We ran r²SCAN on monoclinic NaZnHf₂F₁₁ (sodium zinc hafnium fluoride) (space group C2/m, monoclinic) and found that its bulk modulus under hydrostatic loading is 78.6 GPa. We ran r²SCAN+U on Ni2Mo3O8 (space group P63mc) and found that its bulk modulus under hydrostatic loading is 189 GPa. When V4Si2N (space group Pbam) is calculated with r²SCAN, the bulk modulus under hydrostatic loading is 208 GPa. When Zn3Al2Te6 (space group R3) is calculated with r²SCAN+rVV10, the bulk modulus under hydrostatic loading is 38.8 GPa. When tetragonal La₅CuIn₄ intermetallic (space group P4/mmm, tetragonal) is calculated with r²SCAN, the bulk modulus under hydrostatic loading is 49.1 GPa. When HfSeS (space group P3m1) is calculated with r²SCAN+rVV10, the bulk modulus under hydrostatic loading is 29.0 GPa. We ran r²SCAN+rVV10 on orthorhombic RbCuSe₄ (rubidium copper selenide) (space group P2₁2₁2₁, orthorhombic) and found that its bulk modulus under hydrostatic loading is 19.8 GPa. When monoclinic Ca₂Bi₂O₂S₃ (space group C2/m, monoclinic) is calculated with r²SCAN, the bulk modulus under hydrostatic loading is 41.6 GPa.